* Ba2OI2 (space group Ibam): HSE06 under pressure (with r2SCAN+rVV10's cells and pressures) least direct HSE06 gap's slope with the logarithm of the volume 3.01 eV